- In2BiAs [I-42d]: r²SCAN+rVV10 solar absorptance of an opaque sample 58 %, VLT (10 nm film) 34 %, hyperbolic spectral bandwidth Δ(ħω) 0.00 eV, interband ε2 averaged over 800–2500 nm 7.4
- cobalt monosilicide (CoSi) [P21/c]: DFT (r2SCAN) solar absorptance of an opaque sample 50 %, VLT (10 nm film) 24 %, hyperbolic spectral bandwidth Δ(ħω) 0.00 eV, interband ε2 averaged over 800–2500 nm 24
- Ba2ZnGe [P21/m]: DFT (r2SCAN) solar absorptance of an opaque sample 56 %, VLT (10 nm film) 35 %, hyperbolic spectral bandwidth Δ(ħω) 0.00 eV, interband ε2 averaged over 800–2500 nm 17
- Li3N-type sodium nitride: DFT (r2SCAN) solar absorptance of an opaque sample 74 %, VLT (10 nm film) 63 %, hyperbolic spectral bandwidth Δ(ħω) 0.00 eV, interband ε2 averaged over 800–2500 nm 5.4
- Cs2Zn3GeAs4 [C222]: r²SCAN+rVV10 solar absorptance of an opaque sample 70 %, VLT (10 nm film) 54 %, hyperbolic spectral bandwidth Δ(ħω) 0.00 eV, interband ε2 averaged over 800–2500 nm 0.93